Computed values

Li2HgSnSe4 in I-42m
functional: r²SCAN+rVV10
hole mass (in the ab plane): 0.78 m_e
hole mass (along c): 0.97 m_e

Ca2N2Se in P-1, triclinic
functional: r2SCAN
elastic constant (C24): 3.1 GPa
elastic constant (C25): -0.2 GPa
elastic constant (C26): -1.0 GPa
elastic constant (C34): -5.3 GPa
elastic constant (C35): 11.8 GPa
elastic constant (C36): -5.3 GPa